crystal	space group	method	remark	result	expt.
orthorhombic intermetallic LaY2Pd	Pnma, orthorhombic	r²SCAN	-	mean Bader basin volume V_Bader of La 30.5 Å³; mean Bader basin volume V_Bader of Y 26.2 Å³; mean Bader basin volume V_Bader of Pd 36.7 Å³	-
hexagonal intermetallic CuZn3	P63/mmc, hexagonal	r²SCAN	-	formation energy -0.09 eV per atom	CuZn3 (phase not stated): formation enthalpy = -0.0867 eV/atom (298 K)
tetragonal KCu6P2 (potassium copper phosphide)	P4/mmm, tetragonal	r²SCAN	-	orbital-resolved DOS at EF for Cu 3d (eV⁻¹ per Cu atom) 0.17; orbital-resolved DOS at EF for P 3p (eV⁻¹ per P atom) 0.63	-
cubic CaBa2AsO6	Fm-3m, cubic	r²SCAN	-	net magnetization 0.083 T; spin polarization P at the Fermi energy -100 %	-
C4H4CoN2O6V2	C2/c	r2SCAN+rVV10	-	elastic constant C44 23.8 GPa; elastic constant C55 40.6 GPa; elastic constant C66 26.4 GPa; elastic constant C15 4.7 GPa; elastic constant C25 -0.5 GPa; elastic constant C35 -0.3 GPa	-
monoclinic MnBa2Si2O7	C2/c, monoclinic	r2SCAN+U	-	TCW -14 K	-
amorphous Mg57W30Ta13 alloy	-	r²SCAN	a learned potential made the glass	density ρ 7.736 g/cm³; mean number of nearest neighbours 12.315; bond length averaged over all bonds 3.017 Å; E_form 0.333 eV per atom	-
rhombohedral CaSnSe3 (calcium tin selenide)	R-3, rhombohedral	r2SCAN+rVV10	-	elastic constant C15 7.5 GPa	-